{"formula": "CsLiBe2I4Br2", "sg": "P1, No. 1", "xc": "r²SCAN+rVV10", "volume [Å³/atom]": 33.4}
{"formula": "SrCaTeSe", "sg": "R3m", "xc": "r²SCAN+rVV10", "shear modulus [GPa]": 28.7, "Young's modulus [GPa]": 70.7, "Poisson ratio": 0.23, "density [g/cm³]": 4.46, "hydrostatic bulk modulus [GPa]": 43.9, "universal anisotropy index": 0.58}
{"formula": "Mg2MnVO6", "sg": "P1, No. 1", "xc": "r²SCAN+U", "electron mass (at 2° from c) [m_e]": 1.5, "electron mass (at 15° from [110]) [m_e]": 4.9, "electron mass (at 23° from the normal to the ac plane) [m_e]": 14}
{"formula": "Mn8Pt7Si", "sg": "I4/mmm", "xc": "r2SCAN", "density [g/cm³]": 13.11, "energy above competing phases [meV/atom]": 43, "cohesive energy [eV/atom]": 5.06, "states at Fermi level [per eV per atom]": 0.39}
{"formula": "AgBi4F13", "sg": "I-4, No. 82", "xc": "r2SCAN", "rms displacement at 298 K (Ag, c) [Å]": 0.093, "rms displacement at 298 K (Ag, perpendicular to c) [Å]": 0.182, "rms displacement at 298 K (Bi, c) [Å]": 0.098, "rms displacement at 298 K (Bi, perpendicular to c) [Å]": 0.093, "rms displacement at 298 K (F, c) [Å]": 0.115, "rms displacement at 298 K (F, perpendicular to c) [Å]": 0.117}
{"formula": "Cs3Bi2Br9 perovskite", "case": "point defect H_{i}, in the growth that favours it most", "xc": "r²SCAN+rVV10 with HSE06 band edges", "remark": "further charges may be stable", "formation energy with Fermi level at valence band top (charge +1) [eV]": 0.22, "formation energy with Fermi level at valence band top (charge -1) [eV]": 3.79}
{"formula": "BSe", "sg": "Fmm2, No. 42", "xc": "r²SCAN+rVV10", "electron mass within layers [m_e]": 0.31, "electron density of states mass [m_e]": 1.4, "effective density of conduction states at 300 K [per cm³]": 4e+19, "distance to the next conduction band [eV]": 0.89, "hole mass [m_e]": 0.62, "hole mass within layers [m_e]": 1.9}
{"formula": "MgNi2IrC", "sg": "P4/mmm, No. 123", "xc": "r2SCAN", "plasma frequency [eV]": 3.72, "rms Fermi velocity [×10⁵ m/s]": 4.44, "resistivity times mean free path [×10⁻¹⁶ Ω m²]": 18.6, "lowest plasma frequency [eV]": 3.57, "highest plasma frequency [eV]": 4.01, "resistivity times mean free path along best axis [×10⁻¹⁶ Ω m²]": 13.7}
{"formula": "Ca4Ti3SnSi4O20", "sg": "P-1", "xc": "r2SCAN", "bulk over shear modulus": 1.90, "longitudinal sound speed [km/s]": 7.71, "transverse sound speed [km/s]": 4.29, "mean sound speed [km/s]": 4.77, "Debye temperature [K]": 626, "minimum lattice thermal conductivity [W/(m K)]": 1.8}
{"formula": "Ca4PdAu", "sg": "P4/mmm, No. 123", "xc": "r2SCAN", "shear modulus [GPa]": 12.8, "Young's modulus [GPa]": 34.5, "Poisson ratio": 0.34, "density [g/cm³]": 4.29, "hydrostatic bulk modulus [GPa]": 37.0, "universal anisotropy index": 3.8}
{"formula": "rhombohedral Sr2NBr(10-11) grown on cubic Si(100)", "xc": "r²SCAN+rVV10", "work of separation [J/m²]": 1.28, "shortest distance across [Å]": 1.73, "interface dipole [eV]": -2.18}
{"formula": "YMgScS4", "sg": "Imma", "xc": "r2SCAN", "mean phonon frequency (Y) [cm-1]": 151, "mean phonon frequency (Mg) [cm-1]": 237, "mean phonon frequency (Sc) [cm-1]": 204, "mean phonon frequency (S) [cm-1]": 234}
{"formula": "Ag4Hg3Sn2Se9", "sg": "P1", "xc": "HSE06 + spin-orbit coupling", "undoped Seebeck coefficient (best conducting, 600 K) [μV/K]": -461, "undoped Seebeck coefficient (best conducting, 900 K) [μV/K]": -471, "undoped Seebeck coefficient (second, 600 K) [μV/K]": -729, "undoped Seebeck coefficient (second, 900 K) [μV/K]": -377, "undoped Seebeck coefficient (third, 600 K) [μV/K]": -723, "undoped Seebeck coefficient (third, 900 K) [μV/K]": -511}
{"formula": "AgCdInS3", "sg": "Cm", "case": "Ag on Cd's site, in the growth that favours it most", "xc": "r²SCAN+rVV10 with HSE06 band edges", "formation energy with Fermi level at valence band top (charge -1) [eV]": 0.97}
{"formula": "RbTiI3", "sg": "C2/m, No. 12", "xc": "HSE06", "sizes of the largest moments within atomic spheres (Ti) [μB]": 1.71}
{"formula": "BaPdAs", "sg": "P-6m2, No. 187", "xc": "r²SCAN+rVV10", "width of hyperbolic range [eV]": 0.51, "mean interband ε2 from 800 to 2500 nm": 9.3}
{"formula": "ScAu8Zn2", "sg": "C2/m, No. 12", "xc": "r2SCAN", "calculated band gap with spin-orbit coupling [eV]": 0.00}
{"formula": "amorphous La61Hf34Ta5 oxide", "xc": "r²SCAN+rVV10", "remark": "a learned potential made the glass", "density [g/cm³]": 7.52}
{"formula": "Sr5GeBi2", "sg": "Pnma", "xc": "r²SCAN+rVV10", "quadrupole coupling size (Bi) [MHz]": 112, "highest NQR line (Bi) [MHz]": 17.4}
{"formula": "RbCoO2", "sg": "Pna21", "xc": "r2SCAN", "largest atomic moment [μB]": 2.52, "magnetisation [T]": 0.00, "lead of parallel spins over the best other order [meV per magnetic atom]": -275.8}
{"formula": "YGaI4", "sg": "C2/m, No. 12", "case": "neutral point defect Y_{Ga}, 36-atom cell", "xc": "HSE06", "remark": "doubtful", "calculated widest gap near the Fermi level [eV]": 1.790, "net spin moment of the cell [μB]": 2, "largest spin moment on one atom [μB]": 0.381}
{"formula": "Y2Au2GeSi", "sg": "P3m1, No. 156", "xc": "r2SCAN", "field gradient's asymmetry (Ge)": 0.00, "field gradient Vzz (Si) [×10²¹ V/m²]": 0.29, "field gradient's asymmetry (Si)": 0.00}
{"formula": "Ba3Cu2Zn2As4", "sg": "P-3m1, No. 164", "xc": "r²SCAN+rVV10", "mean phonon frequency [cm-1]": 124, "Debye temperature of the mean phonon frequency [K]": 239, "widest phonon gap [cm-1]": 15, "zero point energy [meV/atom]": 23.1, "isochoric specific heat at 298 K [J/(g K)]": 0.274}
{"formula": "CaSc2S4", "sg": "Cmcm", "xc": "r2SCAN", "remark": "without LO-TO splitting", "highest zone-center phonon frequency [cm-1]": 376}
{"formula": "C12H11NO2S2", "sg": "P-1, No. 2", "xc": "r²SCAN+rVV10", "mean Bader basin volume (C) [Å³]": 9.5, "mean Bader basin volume (H) [Å³]": 6.3, "mean Bader basin volume (O) [Å³]": 14.3, "mean Bader basin volume (N) [Å³]": 15.7, "mean Bader basin volume (S) [Å³]": 23.0}
{"formula": "tetragonal CuAlSe2(101)/tetragonal ZnGeAs2(101) heterointerface, lattice match 2", "xc": "r²SCAN+rVV10 with dielectric-dependent hybrid r²SCAN band edges", "remark": "this method missed its lab check", "valence offset (film less substrate) [eV]": -1.21, "conduction offset (film less substrate) [eV]": 0.37}
{"formula": "LaCoSn2", "sg": "Pnma, No. 62", "xc": "r2SCAN", "states at the Fermi level per eV per atom of its element (La 5d)": 0.22, "states at the Fermi level per eV per atom of its element (La 4f)": 0.042, "states at the Fermi level per eV per atom of its element (Co 3d)": 0.34, "states at the Fermi level per eV per atom of its element (Sn 5s)": 0.019, "states at the Fermi level per eV per atom of its element (Sn 5p)": 0.12}
{"formula": "Bi2Sb2Se3Te3", "sg": "C2/m, No. 12", "case": "neutral point defect Se_{i}, 30-atom cell", "xc": "HSE06+D3(BJ)", "calculated widest gap near the Fermi level [eV]": 0.622, "calculated gap between filled and empty levels [eV]": 0.622}
{"formula": "SrMg3SiN4", "sg": "I41/a, No. 88", "case": "point defect Sr_{Mg}, site 16f at 0.03 0.4 0.06", "xc": "r²SCAN with HSE06 band edges", "transition level above valence band (+1/0) [eV]": 0.81, "transition level below conduction band (+1/0) [eV]": 2.96}
{"formula": "CaIn2As2", "sg": "R-3m, No. 166", "case": "(10-11) facet, In termination above As", "xc": "r²SCAN+rVV10", "surface energy [J/m2]": 0.96}
{"formula": "LaNiGe2", "sg": "Cmcm, No. 63", "xc": "r2SCAN", "elastic constant (C11) [GPa]": 150, "elastic constant (C12) [GPa]": 70.1, "elastic constant (C13) [GPa]": 58.8, "elastic constant (C22) [GPa]": 174, "elastic constant (C23) [GPa]": 77.7, "elastic constant (C33) [GPa]": 174}
{"formula": "RbPtPb", "sg": "C2/m, No. 12", "xc": "r2SCAN", "nearest neighbours (Pt–Pb) [Å]": 2.71, "nearest neighbours (Rb–Pt) [Å]": 3.28}